compound	symmetry	theory	result
MgGePSb	No. 160	PET-OMAD-S (machine-learned potential)	unit cell volume (hexagonal axes) 315.3 Å³; number of formula units Z 3
Al3Nb3N8	Pm	PET-OMat-S+D3(BJ) (machine-learned potential)	unit cell volume (14 atoms) 188.8 Å³